Simulation summary

## Li5Pt3Sb3 (space group P3m1)
DFT (r2SCAN) results
net magnetic moment: 0.00 μB/formula unit

## ilmenite-type NiTiO3
rVV10+U+SOC results
remark: not the ground state
magnetic moment: 2.00 μB per formula unit

## ScFe3Si2 (space group P6/mmm)
DFT (r2SCAN) results
net magnetic moment per formula unit: 0.00 μB

## EuIrGaSn (space group Amm2, no. 38)
DFT (LDA) results
magnetic moment per formula unit: 6.86 μB

## Cu6Mg4TaAsO12 (space group C2/m)
DFT (r2SCAN) results
net magnetic moment: 0.00 μB per formula unit

## Tl2Ce2MnS6 (space group C2/m, no. 12)
r²SCAN+rVV10 results
net magnetic moment per formula unit: 5.00 μB

## ScMgH4 (space group P4/mmm, no. 123)
DFT (r2SCAN) results
total spin moment: 0.00 μB/formula unit

## Ti2AlC MAX phase (space group P6_3/mmc, no. 194)
r²SCAN+D4 results
net moment: 0.00 μB/formula unit

## PdClF2 (space group P1, no. 1)
DFT (r2SCAN) results
net moment per formula unit: 0.00 μB

## MnCrS2 (space group Pnnm, no. 58)
DFT (r2SCAN) results
total magnetic moment: 0.00 μB per formula unit

## LaZnPO (space group P4/nmm, no. 129)
r²SCAN+rVV10 results
total spin moment per formula unit: 0.00 μB

## alpha-ZrNI
r²SCAN+rVV10 results
total spin moment per formula unit: 0.00 μB

## Ge2TeS6 (space group P2_1, no. 4)
r²SCAN+rVV10 results
total spin moment: 0.00 μB/formula unit

## Li4NiHfO6 (space group C2, no. 5)
DFT (r2SCAN) results
net magnetic moment: 0.00 μB/formula unit

## ThFe2SnC (space group Cmcm, no. 63)
DFT (r2SCAN) results
total spin moment: 0.00 μB/formula unit

## Y2Zn3P4 (space group P2_1/m, no. 11)
DFT (r2SCAN) results
total magnetic moment per formula unit: 0.00 μB

## BiScSnO6 (space group P321)
r²SCAN+rVV10 results
magnetic moment per formula unit: 0.00 μB

## K2MgIn6 (space group P-3m1, no. 164)
DFT (r2SCAN) results
net magnetic moment: 0.00 μB per formula unit

## MgCd5As4 (space group Pbca, no. 61)
r²SCAN+rVV10 results
total spin moment per formula unit: 0.00 μB

## CaGa2Al2 (space group I4/mmm, no. 139)
DFT (r2SCAN) results
magnetic moment: 0.00 μB/formula unit

## Ta4NiP (space group P4/mcc, no. 124)
DFT (r2SCAN) results
magnetic moment: 0.00 μB per formula unit

## C12H12Br2Cl2CuN2 (space group P-1, no. 2)
r²SCAN+D4 results
total magnetic moment: 1.00 μB per formula unit

## PrAuSi (space group P6_3mc, no. 186)
DFT (PBEsol) results
remark: another spin order may be lower
total magnetic moment: 2.09 μB/formula unit

## Hf2Pd (space group I4/mmm, no. 139)
r²SCAN+rVV10 results
magnetic moment per formula unit: 0.00 μB